Computed values

Ca3Si2O7 (space group Ima2) / r2SCAN+U ΔSCF, scaled to measurement / estimated energy of the first Ce³⁺ 4f–5d absorption band 3.40 eV
Ca2SiSe4 (space group Pnma) / r2SCAN+U ΔSCF, scaled to measurement / estimated energy of the first Ce³⁺ 4f–5d absorption band 2.54 eV